First-principles data

Mg(ClO3)2·2H2O (P21/c)
functional: r²SCAN+rVV10
field gradient Vzz (Mg): -0.93 ×10²¹ V/m²
field gradient's asymmetry (Mg): 0.24
quadrupole coupling size (Mg): 4.49 MHz
highest NQR line (Mg): 1.33 MHz
field gradient Vzz (Cl): -30.2 ×10²¹ V/m²
field gradient's asymmetry (Cl): 0.05

Mg2ZnAs2 (Ibam)
functional: DFT-r2SCAN
field gradient Vzz (Mg): -0.56 ×10²¹ V/m²
field gradient's asymmetry (Mg): 0.35
quadrupole coupling size (Mg): 2.68 MHz
highest NQR line (Mg): 0.787 MHz
field gradient Vzz (Zn): -1.34 ×10²¹ V/m²
field gradient's asymmetry (Zn): 0.58

Nd3NbO7 (Pnma)
functional: DFT-r2SCAN
field gradient Vzz (Nb): 6.29 ×10²¹ V/m²
field gradient's asymmetry (Nb): 0.59
quadrupole coupling size (Nb): 48.6 MHz
highest NQR line (Nb): 7.88 MHz

Ca5Au4Ge (P4/mmm)
functional: DFT-r2SCAN
field gradient Vzz (Ge): -7.82 ×10²¹ V/m²
field gradient's asymmetry (Ge): 0.00
quadrupole coupling size (Ge): 37.0 MHz
highest NQR line (Ge): 6.17 MHz